{"compound": "HgTi", "space_group": "P4/mmm", "method": "DFT-r2SCAN", "DOS at the Fermi level [per eV per atom]": 0.67}
{"compound": "pseudobrookite iron(III) titanate", "system": "T/K = 300", "method": "r²SCAN+U", "phonon thermal conductivity [W/mK]": 9.4, "monoisotopic lattice thermal conductivity [W/mK]": 9.5, "polycrystalline lattice thermal conductivity (100 nm grain size) [W/mK]": 5.4, "phonon thermal diffusivity [mm²/s]": 3.4, "CV [MJ/(m³ K)]": 2.74, "heat-capacity-weighted phonon–phonon linewidth in per cent of frequency": 3.1}
{"compound": "CaRh2Al", "space_group": "P4/mmm", "method": "DFT-r2SCAN", "average volume per atom [Å3/atom]": 16.2}
{"compound": "zinc monosulfide (ZnS)", "space_group": "P3m1", "method": "DFT-r2SCAN", "S11 + S12 at 0 K [1/TPa]": 6.28, "S13 at 0 K [1/TPa]": -1.88, "S33 at 0 K [1/TPa]": 7.95}
{"compound": "HfAl2Mn3", "space_group": "P4/mmm", "system": "+1.8% shear strain between [100] and [001]", "method": "DFT-PBEsol", "remark": "doubtful: it relaxed to a cell whose proportions differ from the given one's by over 8%", "mean density of states in a window of roughly ±0.2 eV centred on EF [states/eV per atom]": 0.865, "DOS spin polarization near EF [%]": -71.55, "maximum atom-resolved spin moment [μ_B]": 2.000, "energy relative to the unstrained structure [meV/atom]": 1.252, "σ_shear [GPa]": 1.620}
{"compound": "NiMg6", "space_group": "P-1", "method": "DFT-r2SCAN", "minimum Mg–Ni interatomic distance [Å]": 2.64}
{"compound": "AlAuS2", "space_group": "R-3m", "method": "r²SCAN+rVV10", "average volume per atom [Å3/atom]": 19.1}
{"compound": "TcK6P4", "space_group": "P63mc", "method": "DFT-HSE06", "maximum magnitude of the atomic-sphere moment μ(Tc) [μ_B]": 0.57}
{"compound": "tin disulfide (0001) (P-3m1)/YCuO2 (11-20) (P63/mmc) interface", "method": "r²SCAN+rVV10", "work of separation W_sep [J m-2]": 0.560, "shortest film–substrate distance [Å]": 2.83, "potential step due to the interface dipole [eV]": 1.45}
{"compound": "bismuth chromite (BiCrO3)", "space_group": "C2/c", "system": "gap: HSE06, wavelength: 193, thickness: 500", "method": "an independent-particle absorption spectrum (r²SCAN+U, shifted to HSE06's gap)", "computed optical absorption edge minus bandgap [eV]": 0.59, "refractive index at a wavelength of 193 nm": 3.03, "optical birefringence at 193 nm": 0.246}
{"compound": "CoRhTeO6", "space_group": "P-31c", "method": "r²SCAN+U", "slope of ln(magnetic moment) vs. ln(volume)": 0.00, "bulk modulus −V(∂P/∂V) [GPa]": 137}
{"compound": "ammonium carbamodithioate (NH4CH2NS2)", "space_group": "Pca21", "method": "r²SCAN+rVV10", "bulk modulus divided by modulus of rigidity": 1.96, "vl [km s⁻¹]": 4.18, "transverse acoustic velocity [km s⁻¹]": 2.30, "Debye sound velocity vD [km s⁻¹]": 2.57, "ΘD [K]": 346, "theoretical minimum κL [W/mK]": 1.0}